With r²SCAN+U, we obtain for K2AgCoF6 in Immm, No. 71 a field gradient Vzz (K) of 0.123 ×10²¹ V/m², a field gradient's asymmetry (K) of 0.75, a quadrupole coupling size (K) of 0.180 MHz, a highest NQR line (K) of 0.098 MHz, a field gradient Vzz (Ag) of 1.11 ×10²¹ V/m² and a field gradient's asymmetry (Ag) of 0.08.

With r²SCAN+rVV10, we obtain for LaAg3Se3 in R-3, No. 148 a volume of 24.6 Å³/atom.